Crystal & Space group & measured & Method & Result \\
\hline
monoclinic C$_{22}$H$_{18}$Br$_{4}$O$_{4}$ & #12 & - & r²SCAN+rVV10 shifted to the HSE06 gap & refractive index n along [010] at λ = 589 nm 1.12; refractive index n for 589 nm light polarised at 9° to the c axis 2.03; n (λ = 589 nm, E nearly ⊥ bc) 3.84 \\
tetragonal Cs$_{2}$PoBr$_{4}$Cl$_{2}$ & #139 & - & r²SCAN+rVV10 shifted to the HSE06 gap & refractive index perpendicular to the c axis at 589 nm 2.22; refractive index along the c axis at 589 nm 2.04 \\
CsRb2PaS4 & C2/m & - & r²SCAN+rVV10 shifted to the HSE06 gap & refractive index n at 20° from [100] (λ = 589 nm) 2.07; refractive index n along [010] at λ = 589 nm 2.27; refractive index n for 589 nm light polarised at 36° to the c axis 2.30 \\
monoclinic NaPtO(SO$_{4}$) & #15 & - & r²SCAN shifted to the HSE06 gap & refractive index along the c axis at 589 nm 0.48; refractive index at 589 nm normal to the bc plane 1.70; refractive index n along [010] at λ = 589 nm 1.91 \\
rhombohedral CsRbHCl & #160 & - & r²SCAN+rVV10 shifted to the HSE06 gap & refractive index perpendicular to the c axis at 589 nm 1.63; refractive index along the c axis at 589 nm 1.64 \\
monoclinic BiAtCl$_{2}$ & #12 & - & r²SCAN+rVV10 shifted to the HSE06 gap & refractive index n at 38° from [100] (λ = 589 nm) 2.22; refractive index n along [010] at λ = 589 nm 2.70; refractive index n for 589 nm light polarised at 47° to the c axis 2.73 \\
orthorhombic BeSiN$_{2}$ & #33 & - & r²SCAN shifted to the HSE06 gap & refractive index for 589 nm light polarised parallel to the a-axis 2.04; refractive index n along [010] at λ = 589 nm 2.03; refractive index along the c axis at 589 nm 2.07 \\
monoclinic Sr$_{6}$Si$_{2}$NH & #14 & - & r²SCAN+rVV10 shifted to the HSE06 gap & refractive index n at 19° from [100] (λ = 589 nm) 4.05; refractive index n along [010] at λ = 589 nm 4.17; refractive index n for 589 nm light polarised at 54° to the c axis 4.19 \\
MgIn2(BO3)2 & P-1 & - & r²SCAN shifted to the HSE06 gap & refractive index n for 589 nm light polarised at 50° to the c axis 1.85; n (λ = 589 nm, E at 21° to b) 1.94; refractive index n at 42° from [100] (λ = 589 nm) 2.09 \\
monoclinic Cs$_{6}$Ho$_{21}$S$_{34}$Cl & #12 & - & r²SCAN+rVV10 shifted to the HSE06 gap & refractive index n at 7° from [100] (λ = 589 nm) 2.38; refractive index n along [010] at λ = 589 nm 2.39; refractive index at 589 nm nearly normal to the ab plane 2.40 \\
trigonal CaPdIO$_{6}$ & #163 & - & r²SCAN shifted to the HSE06 gap & refractive index perpendicular to the c axis at 589 nm 2.48; refractive index along the c axis at 589 nm 1.98 \\
monoclinic Ti$_{2}$O(PO$_{4}$)$_{2}$ & #12 & - & r²SCAN shifted to the HSE06 gap & refractive index n for 589 nm light polarised at 52° to the c axis 1.99; refractive index n at 10° from [100] (λ = 589 nm) 2.03; refractive index n along [010] at λ = 589 nm 2.06 \\
monoclinic CrH$_{2}$F$_{2}$ & #12 & - & r²SCAN+U+rVV10 shifted to the HSE06 gap & refractive index along the c axis at 589 nm 1.43; refractive index n along [010] at λ = 589 nm 1.46; refractive index at 589 nm normal to the bc plane 1.47 \\
monoclinic CsAgSiO$_{3}$ & #12 & - & r²SCAN shifted to the HSE06 gap & refractive index n at 12° from [100] (λ = 589 nm) 1.64; refractive index n for 589 nm light polarised at 16° to the c axis 1.71; refractive index n along [010] at λ = 589 nm 1.76 \\
monoclinic C$_{12}$H$_{14}$N$_{4}$O$_{2}$ & #14 & - & r²SCAN+rVV10 shifted to the HSE06 gap & refractive index n for 589 nm light polarised at 18° to the c axis 1.71; refractive index n along [010] at λ = 589 nm 1.80; refractive index n at 12° from [100] (λ = 589 nm) 1.93 \\
Tl2PtAs2S6 & P-3 & - & r²SCAN+rVV10 shifted to the HSE06 gap & refractive index perpendicular to the c axis at 589 nm 3.86; refractive index along the c axis at 589 nm 4.38 \\
monoclinic Bi$_{2}$AlSe$_{4}$Br & #12 & - & r²SCAN+rVV10 shifted to the HSE06 gap & refractive index at 589 nm nearly normal to the ab plane 3.46; refractive index n along [010] at λ = 589 nm 3.76; refractive index n at 5° from [100] (λ = 589 nm) 3.87 \\
rhombohedral Rb$_{2}$AlPu$_{3}$O$_{12}$ & #166 & - & r²SCAN shifted to the HSE06 gap & refractive index perpendicular to the c axis at 589 nm 2.54; refractive index along the c axis at 589 nm 2.22 \\
Ga2VBr2Cl6 & P-3 & - & r²SCAN+U+rVV10 shifted to the HSE06 gap & refractive index perpendicular to the c axis at 589 nm 1.71; refractive index along the c axis at 589 nm 1.76 \\
orthorhombic AcInO$_{3}$ & #62 & - & r²SCAN shifted to the HSE06 gap & refractive index for 589 nm light polarised parallel to the a-axis 2.07; refractive index n along [010] at λ = 589 nm 2.06; refractive index along the c axis at 589 nm 2.08 \\
monoclinic Na$_{3}$PmTb$_{2}$Te$_{6}$ & #12 & - & r²SCAN+rVV10 shifted to the HSE06 gap & refractive index at 589 nm normal to the ab plane 2.77; refractive index n along [010] at λ = 589 nm 3.10; refractive index for 589 nm light polarised parallel to the a-axis 3.10 \\
orthorhombic Ca$_{5}$Ge$_{2}$Te$_{2}$ & #64 & - & r²SCAN+rVV10 shifted to the HSE06 gap & refractive index for 589 nm light polarised parallel to the a-axis 4.07; refractive index n along [010] at λ = 589 nm 3.96; refractive index along the c axis at 589 nm 4.10 \\
RbTaN2 & I-42d & - & r²SCAN shifted to the HSE06 gap & refractive index perpendicular to the c axis at 589 nm 2.38; refractive index along the c axis at 589 nm 2.39 \\
alpha-MnMoO$_{4}$ & #12 & refractive index 2.11 (mean index, strongly birefringent) & r²SCAN+U shifted to the HSE06 gap & refractive index n along [010] at λ = 589 nm 2.11; refractive index n at 45° from [100] (λ = 589 nm) 2.12; refractive index n for 589 nm light polarised at 29° to the c axis 2.16 \\